[r2SCAN] ScAlN2 [Cmmm]: Debye temperature (elastic) = 981.2 K
[PBEsol] MnFeRhGe [F-43m]: Debye temperature (elastic) = 444.7 K
[PBEsol] YZrP2 [R-3m]: Debye temperature (elastic) = 463.0 K
[PBEsol] LiCa2PO [P4/mmm]: Debye temperature (elastic) = 594.6 K
[r2SCAN] Au2NiGa [P4/mmm]: Debye temperature (elastic) = 203.8 K
[HSE06] SrGeF [R-3m]: Debye temperature (elastic) = 337.3 K
[MACE-MPA-0 (machine-learned potential)] La4PtCu3 [Pmm2]: Debye temperature (elastic) = 137.4 K
[PBEsol] BeHgS2 [P-4m2]: Debye temperature (elastic) = 285.7 K
[MACE-MPA-0 (machine-learned potential)] Zr3ScAu4 [I4mm]: Debye temperature (elastic) = 228.4 K
[BLYP] BaSrCa2Bi2O [I4mm]: Debye temperature (elastic) = 207.9 K
[PBEsol] InAlS2 [Ima2]: Debye temperature (elastic) = 282.7 K
[PBEsol] Cr3ReFe2Al2 [Fmmm]: Debye temperature (elastic) = 548.9 K
[PBEsol] 3R-CaGe2 [R-3m]: Debye temperature (elastic) = 351.6 K
[PBEsol] Ca2MgTe3 [P-3m1]: Debye temperature (elastic) = 253.9 K
[PBEsol] LiO2Cl [Cmcm]: Debye temperature (elastic) = 338.6 K
[GAM] CdAlPSe [R3m]: Debye temperature (elastic) = 306.3 K
[PBEsol] Zn4SSe2Te [Cm]: Debye temperature (elastic) = 273.4 K
[PBEsol] Fr3Cu3Sb2 [R-3m]: Debye temperature (elastic) = 95.17 K
[PBEsol] Cs2KInCl4 [P2/m]: Debye temperature (elastic) = 150.3 K
[PBEsol] Zr2CrAg [P4/mmm]: Debye temperature (elastic) = 234.5 K
[r2SCAN] VRh2 [I4/mmm]: Debye temperature (elastic) = 416.5 K
[PBEsol] CuGe2P3 [Imm2]: Debye temperature (elastic) = 425.0 K [experiment: CuGe2P3 (sphalerite, F-43m): Debye temperature = 710 K (calorimetric, high-temperature limit, approximate, from heat capacity at 180-550 K, heat flow calorimetry)]
[PBEsol] MgRuIrSn [F-43m]: Debye temperature (elastic) = 389.1 K
[PET-OMat-S (machine-learned potential)] Fe2Ni5Pd5 [Pmm2], ordering with Pmm2 symmetry, 67% of pairs unlike: Debye temperature (elastic) = 381.1 K
[PBEsol] In6PAs5 [C222]: Debye temperature (elastic) = 244.8 K
[PBEsol] Rb2CaF2I2 [I4/mmm]: Debye temperature (elastic) = 190.8 K
[PBEsol] KGaBr6 [P1], in the RbGaBr6 lattice: Debye temperature (elastic) = 70.55 K
[PBEsol] VPd2Cu [P4/mmm]: Debye temperature (elastic) = 391.8 K
[PBEsol] SrSnSe2 [Pmc2_1]: Debye temperature (elastic) = 208.7 K
[vdW-DF3-opt1] CsNaS [P-6m2]: Debye temperature (elastic) = 191.6 K
[PBEsol] Be3Cd2Zn2S7 [R3m]: Debye temperature (elastic) = 368.4 K
[PBEsol] ScRhSi3 [Cmmm]: Debye temperature (elastic) = 440.3 K